DFT results

cubic Ca<sub>3</sub>BiN(110) grown on layered LiNbO<sub>2</sub>(0001) by r²SCAN+rVV10 with HSE06 band edges → conduction band step from LiNbO<sub>2</sub> to Ca<sub>3</sub>BiN -0.75 eV